DFT results

| Compound | Space group | Functional | Principal component of the electric field gradient at the tin site [×10²¹ V/m²] | Asymmetry parameter of the electric field gradient at Sn | Principal component of the electric field gradient at the phosphorus site [×10²¹ V/m²] | Asymmetry parameter of the electric field gradient at P |
|---|---|---|---|---|---|---|
| La2SnP | Cmcm | r2SCAN+rVV10 | -19.7 | 0.01 | -2.69 | 0.06 |